{"compound": "Ag2Cu3Ir", "space_group": "P-3m1", "method": "r2SCAN meta-GGA", "volume of the unit cell [Å³]": 83.70, "number of atoms in the cell": 6}